When BaMg3O4 [Cmmm] is calculated with DFT-r2SCAN, the volume of the conventional unit cell (Z = 2) is 197.3 Å³ and the volume per atom is 12.33 Å³.

When NbRu2Cu [P4/mmm] is calculated with PET-OMat-S (machine-learned potential), the unit cell volume is 57.38 Å³ and the number of formula units Z is 1.

We ran DFT (LDA) on Rb2NaAgTiSe4 [C222] and found that its volume of the conventional unit cell (18 atoms) is 518.0 Å³.

We ran TPSS on Al4Ga [I4/m] and found that its cell volume V (10 atoms) is 163.7 Å³.

We ran GFN1-xTB (tight binding) on PbSi7C8 [P-4m2] and found that its volume of the conventional unit cell is 190.3 Å³ and its number of formula units Z is 1.

When Rb2LiAlF6 [Fm-3m] is calculated with DFT-r2SCAN, the unit cell volume is 526.4 Å³, the number of atoms in the cell is 40 and the volume per atom is 13.16 Å³.

When HfRuN [P4/nmm] is calculated with PET-MAD-S 1.6 (machine-learned potential), the cell volume (6 atoms) is 74.90 Å³ and the volume per atom is 12.48 Å³.

When rhombohedral CsGeI3 is calculated with DFT-HSE06, the unit cell volume (hexagonal axes) is 632.6 Å³, the number of formula units Z is 3 and the volume per atom is 42.17 Å³.

When Li2CdGeSe2Te2 [Fmm2] is calculated with MACE-MPA-0 (machine-learned potential), the cell volume V is 919.9 Å³ and the number of atoms in the cell is 32.

We ran r²SCAN+rVV10 on Ca4CdO5 [I4/m] and found that its unit cell volume is 269.0 Å³ and its number of formula units Z is 2.

When Rb2InCrCl6 [P21/c] is calculated with r²SCAN+U, the cell volume (Z = 2) is 583.6 Å³.

We ran MS-PBEl on NdNi2P2 [I4/mmm] (remark: doubtful: the cell isn't fully relaxed) and found that its conventional cell volume (10 atoms) is 145.4 Å³.

When NiPd2Pt [P4/mmm] is calculated with DFT-r2SCAN, the unit-cell volume (4 atoms) is 56.08 Å³ and the volume per atom is 14.02 Å³.

We ran DFT-PBEsol on Pd3Cu2 [R-3m] and found that its unit cell volume (hexagonal axes, Z = 3) is 201.0 Å³.

We ran DFT-r2SCAN on LuIrSi3 [I4mm] and found that its volume of the conventional unit cell is 166.5 Å³ and its number of formula units Z is 2.

When Sr3Pt2Au [Cmmm] is calculated with DFT-r2SCAN, the volume of the unit cell is 305.8 Å³, the number of atoms in the cell is 12 and the volume per atom is 25.48 Å³.